Computed values

Na4HgAs2 (R-3m, No. 166); mBJ; hole effective mass (harmonic mean over directions): 0.961 mₑ
KLiY2O4 (P2/m, No. 10); DFT (r2SCAN); cell volume per atom: 15 Å³/atom
ZnScON (P3m1, No. 156); DFT (r2SCAN); high-frequency dielectric constant ε∞ (r2SCAN): 5.73
K2CaY2S5 (R3m, No. 160); r2SCAN+rVV10; density ρ: 3.01 g cm⁻³; energy above the lowest-energy combination of other phases: 47 meV/atom; E_coh: 5.03 eV/atom
BiNiTe (P2_13, No. 198); DFT (r2SCAN); magnetization M: 0.0 Bohr magnetons per atom
CuPt (P4/mmm, No. 123); MEAM (force field) (remark: doubtful: the cell and its end members may not have kept one structure); enthalpy of mixing ΔH_mix with respect to pure Fm-3m platinum and Fm-3m copper: -173.0 meV/atom
NaEuPt6B2 (P6/mmm, No. 191); DFT (LDA); 1/α at 30.4 nm (TDDFT): 11.4 nm; 1/α at 58.4 nm (TDDFT): 6.5 nm; R(30.4 nm) from TDDFT: 2.07 %; R(58.4 nm) from TDDFT: 12.6 %
cubic SrF2 (Fm-3m), +1.5% biaxial strain in the (110) plane, other dimensions held; DFT (r2SCAN); calculated Eg: 7.5 eV